Computed values

antiperovskite Sc3InC in #221 by DFT (r2SCAN) -> unit cell volume (5 atoms) 93.73 Å³
Ni5Ge in #65 by PET-OMat-S (machine-learned potential) -> conventional cell volume (Z = 2) 133.8 Å³, volume per atom 11.15 Å³
Cs2BaCdHgS4 in #8 by DFT (r2SCAN) -> cell volume V 585.4 Å³, number of atoms in the cell 18, volume per atom 32.52 Å³
Tb2C2Te in #15 by DFT (r2SCAN) -> conventional cell volume 406.4 Å³, number of formula units Z 4, volume per atom 20.32 Å³
B1 lead monosulfide by DFT (r2SCAN) -> cell volume 213.3 Å³, number of atoms in the cell 8
beta-strontium dibromide by hybrid DFT (HSE06) -> cell volume (12 atoms) 408.3 Å³
HfWN2 in P-6m2 by DFT (PBEsol) -> volume of the unit cell 42.59 Å³, number of formula units Z 1, volume per atom 10.65 Å³
Mg2HgZn2Te5 in #44 by DFT (r2SCAN) -> conventional cell volume 638.5 Å³, number of formula units Z 2, volume per atom 31.92 Å³
Hf3ZrN4 in Pm-3m by DFT (r2SCAN) -> unit-cell volume 92.99 Å³, number of formula units Z 1
Sc4SiPS2 in #66 by DFT (PBEsol) -> cell volume (32 atoms) 577.6 Å³, volume per atom 18.05 Å³
CaMn5Al7 in Imm2 by DFT (r2SCAN) -> unit cell volume 414.4 Å³, number of formula units Z 2
CuPd3O4 in #58 by r2SCAN+rVV10 -> unit cell volume 190.9 Å³, number of atoms in the cell 16, volume per atom 11.93 Å³
Ni2CuGa2 in #127 by DFT (r2SCAN) -> unit-cell volume (10 atoms) 124.0 Å³
PtAu2 in P-3m1 by DFT (r2SCAN) -> unit-cell volume (Z = 1) 50.01 Å³
PdTl6 in P4/mmm by SevenNet-l3i5 (machine-learned potential) -> conventional cell volume (Z = 1) 205.2 Å³
NaV5Te8 in Cm by r2SCAN+rVV10 -> cell volume V 722.1 Å³, number of atoms in the cell 28, volume per atom 25.79 Å³